DFT results

Q: What does r²SCAN give for A15 Fe?
A: The volume-normalised absorption cross-section of a small spherical particle in water over 400–700 nm is 14 μm²/μm³ and the volume-normalised absorption cross-section of a small spherical particle in water over 700–1350 nm is 5.7 μm²/μm³.

Task: estimate the r²SCAN result for Sr3Au4Zn7 in C2/m.
Answer: volume-normalised absorption cross-section of a small spherical particle in water over 400–700 nm 21 μm²/μm³ and volume-normalised absorption cross-section of a small spherical particle in water over 700–1350 nm 3.9 μm²/μm³

Task: estimate the r²SCAN result for LaCuZn$_3$ in P6$_3$/mmc, #194.
Answer: volume-normalised absorption cross-section of a small spherical particle in water over 400–700 nm 20 μm²/μm³ and volume-normalised absorption cross-section of a small spherical particle in water over 700–1350 nm 4.3 μm²/μm³

Task: estimate the r²SCAN result for Mg$_5$Sn$_3$ in Cmmm, #65.
Answer: volume-normalised absorption cross-section of a small spherical particle in water over 400–700 nm 8.3 μm²/μm³ and volume-normalised absorption cross-section of a small spherical particle in water over 700–1350 nm 2.6 μm²/μm³

Task: estimate the r²SCAN result for LiBa$_2$Ag$_4$Al$_5$ in Amm2, #38.
Answer: volume-normalised absorption cross-section of a small spherical particle in water over 400–700 nm 17 μm²/μm³ and volume-normalised absorption cross-section of a small spherical particle in water over 700–1350 nm 5.1 μm²/μm³

Task: estimate the r²SCAN result for La$_2$GeS$_5$ in Pbam, #55.
Answer: volume-normalised absorption cross-section of a small spherical particle in water over 400–700 nm 6.1 μm²/μm³ and volume-normalised absorption cross-section of a small spherical particle in water over 700–1350 nm 3.2 μm²/μm³

Task: estimate the r²SCAN result for La2Ru2Ir3B4 in Fmmm.
Answer: volume-normalised absorption cross-section of a small spherical particle in water over 400–700 nm 12 μm²/μm³ and volume-normalised absorption cross-section of a small spherical particle in water over 700–1350 nm 5.4 μm²/μm³

Task: estimate the r²SCAN result for Sm$_3$Ru in Pnma, #62.
Answer: volume-normalised absorption cross-section of a small spherical particle in water over 400–700 nm 13 μm²/μm³ and volume-normalised absorption cross-section of a small spherical particle in water over 700–1350 nm 5.0 μm²/μm³